crystal, space group, method, result
kesterite-type copper manganese tin selenide, -, r2SCAN+rVV10, ΔEf -0.47 eV/atom
orthorhombic Hf2CaSnO6, "Amm2, No. 38", DFT (PBE), density ρ 7.041 g cm⁻³; mean nearest-neighbour distance 2.071 Å; lattice parameter a 8.204 Å; b 5.824 Å; unit cell dimension c 6.039 Å; Ca-site bond length averaged over the 5 nearest neighbours 2.489 Å
silicon in germanium (001) strained by +1.6% and exposed to bismuth at Δμ = −0.05 eV, -, r2SCAN meta-GGA, surface free energy 0.359 J m⁻²; Δμ at which the surface clears -0.756 eV; average surface stress τ_avg -0.219 N/m; distance to the nearest phase boundary 0.71 eV; energy change on segregation 0.0763 eV
tetragonal SnTiO4, "I-4m2, No. 119", DFT (PBEsol), lattice parameter a 3.847 Å; unit cell dimension c 10.29 Å; density ρ 5.027 g cm⁻³; mean nearest-neighbour distance 1.985 Å; shortest interatomic distance 1.974 Å
trigonal ScLiTe2, "P3m1, No. 156", r2SCAN+rVV10, computed Eg 1.06 eV
monoclinic cadmium pyrosulfate, "P2_1/c, No. 14", r2SCANh, ΔEf -1.42 eV/atom
rhombohedral InHg, "R-3m, No. 166", DFT (PBE), density ρ 9.55 g cm⁻³; energy above the lowest-energy combination of other phases -4 meV/atom; cohesive energy 1.25 eV/atom; DOS(EF) 0.45 per eV per atom
Be2Nb2O5, R3m, r2SCAN meta-GGA, density ρ 5.13 g cm⁻³; cohesive energy 6.24 eV/atom; DOS(EF) 0.248 per eV per atom